First-principles data

Crystal & Symmetry & Case & Functional & Remark & Mean Fermi velocity [10⁵ m/s] \\
\hline
tetragonal calcium indium antimonide CaIn$_{2}$Sb & P4/mmm & constrained to the CaIn$_{2}$Bi lattice & HLE17 & doubtful & 6.962 \\